Simulation summary

At the r²SCAN+U level, K4ScNp3O12 [C2/m] shows an E above hull of 20 meV per atom and a crystallographic density D_x of 6.14 g/cm³.
At the DFT-r2SCAN level, CaIrZn3 [No. 63] shows an average Bader charge of Ca of 1.38 e, an average Bader charge of Ir of -1.13 e and an average Bader charge of Zn of -0.08 e.
At the r²SCAN+U level, warwickite-type MgFeO(BO3) shows a pressure coefficient of the band gap dE_g/dP of 5.1 meV/GPa, a calculated slope of E_g versus the natural logarithm of volume of -0.78 eV, a calculated derivative of the smallest direct gap with respect to ln V of -0.83 eV, a slope of ln(magnetic moment) vs. ln(volume) of 0.06 and a bulk modulus (K) of 155 GPa.
At the DFT-r2SCAN level, BaAuSeF [No. 67] (at 300 kelvin) shows a median free path of the heat carriers of 17 nm, a thermal-conductivity-weighted median phonon group velocity of 1.4 km s⁻¹ and a median heat-carrier lifetime of 12 ps.
At the DFT-r2SCAN level, Hg2PaF6 [P-31m] shows a perceptual lightness L* of 31, a CIELAB red-green coordinate a* of 3, a b* of -20 and a chroma C* of 20.
According to WC, YGe [No. 11] has an average DOS within approximately ±0.4 eV of the Fermi level of 0.522 states/eV per atom.
According to DFT-r2SCAN, HfSb [P213] has a K_0 of 117 GPa.
According to DFT-r2SCAN, tantalum pentoxide (Ta2O5) [No. 8] (remark: signs depend on the cell's orientation) has a r33 of -1.82 pm/V, a r11 of -1.69 pm/V, a r51 of -1.45 pm/V, a r62 of 1.17 pm/V, a r13 of -0.99 pm/V and a r21 of -0.92 pm/V.
At the r²SCAN+SOC level, AgAlGeSe4 [No. 82] shows a Seebeck coefficient S of the undoped material at 900 K of -547 uV/K.
At the DFT-r2SCAN level, MoCoNi2 [Cmcm] shows a K_0 of 231 GPa.
According to DFT-r2SCAN, TaNi4Cu [No. 216] (remark: metallic, and in good metals electrons carry most of the heat) has a carrier thermal conductivity at room temperature according to the Wiedemann–Franz law of 23 W m⁻¹ K⁻¹, a bulk/shear modulus ratio of 2.16, a longitudinal sound velocity v_L of 5.78 km s⁻¹, a transverse speed of sound of 3.09 km s⁻¹, an average sound speed v_avg of 3.45 km s⁻¹, a Θ_D of 452 K and a κ_L,min of 1.3 W m⁻¹ K⁻¹.
According to DFT-PBEsol, Sr3V2O8 [R-3m] has a softest optical mode frequency at q = 0 (negative if unstable) of -76.94 1/cm, a mean clamped-ion dielectric constant of 3.913, a direction-averaged n(0) of 1.978 and an extraordinary minus ordinary refractive index of 0.012.
According to HSE06+SOC, p-type carriers in BaMg2Sb2 [No. 164] has a S (300 K, doping 1e+18 cm⁻³) of 415 uV/K, a S (300 K, doping 1e+19 cm⁻³) of 232 uV/K, a S (300 K, doping 1e+20 cm⁻³) of 88 uV/K and a S (300 K, doping 1e+21 cm⁻³) of 28 uV/K.
According to PET-MAD-S 1.6 (machine-learned potential), ScYIr4 [No. 216] has a softest optical mode frequency at q = 0 (negative if unstable) of 28.69 1/cm.
At the HSE06+SOC level, electrons in the conduction band of strontium zinc tungstate (Sr2ZnWO6) [No. 225] shows a maximum S²σ/τ at room temperature of 29 ×10¹⁰ W/(m K² s), a maximum S²σ/τ at 600 K of 46 ×10¹⁰ W/(m K² s) and a maximum S²σ/τ at 900 K of 48 ×10¹⁰ W/(m K² s).
According to r²SCAN+rVV10 with HSE06 band edges, the MoSi2-type TaNi2 (110)/cubic AlAs (110) interface (remark: this method failed a lab check: a barrier's change between two metals on one substrate) has a Schottky barrier height for electrons of 0.75 eV and a Schottky barrier height for holes of 1.23 eV.